Task: estimate the r2SCAN+rVV10 result for BiSr2GeSe5 (Cmc21).
Answer: computed VBM–CBM gap 0.00 eV

Task: estimate the HSE06 result for Cd2Be4Se3Te3 (P3m1).
Answer: computed VBM–CBM gap 1.26 eV

Task: estimate the GW (G0W0 from HSE06) result for RbAg2I3 (Cmcm).
Answer: computed VBM–CBM gap 4.01 eV

Q: What does HSE06 give for AgBS2 (P21)?
A: The computed VBM–CBM gap is 2.60 eV.

Task: estimate the HSE06+D3 result for PbBi7O8Cl8 (I4mm).
Answer: computed VBM–CBM gap 1.37 eV

Q: What does HSE06 give for GaAgLiBr5 (C2/c)?
A: The computed VBM–CBM gap is 3.88 eV.

Task: estimate the HSE06 result for MnAs4S7 (C2/m).
Answer: computed VBM–CBM gap 1.11 eV

Task: estimate the HSE06 result for Sn2Pb2Se2TeS (Cm) (+1.6% [010] uniaxial strain, lateral dimensions fixed).
Answer: computed VBM–CBM gap 0.60 eV

Task: estimate the r2SCAN result for NiY4Sb (P21/m).
Answer: computed VBM–CBM gap 0.00 eV

Task: estimate the r2SCAN result for ZnAg3 (Pmmn).
Answer: computed VBM–CBM gap 0.00 eV

Task: estimate the HSE06 result for BeLiPO4 (R3).
Answer: computed VBM–CBM gap 8.30 eV

Q: What does r2SCAN+rVV10 give for fluoborite (Mg3BO3F3)?
A: The computed VBM–CBM gap is 6.40 eV.

Task: estimate the HSE06 result for CoGd2RaO5 (Immm).
Answer: computed VBM–CBM gap 3.46 eV

Task: estimate the vdW-DF3-opt2 result for Pt2InSe3 (P-3m1).
Answer: computed VBM–CBM gap 0.00 eV

Q: What does HSE06 give for Os2LaNa3Si2O12 (C2)?
A: The computed VBM–CBM gap is 2.36 eV.

Q: What does HSE06 give for InSb (Cmcm) (at a pressure of 2 GPa)?
A: The computed VBM–CBM gap is 0.00 eV.
Experimentally, InSb (ZnS type, F-43m) at ambient pressure has a band gap of 0.17 eV (298 K).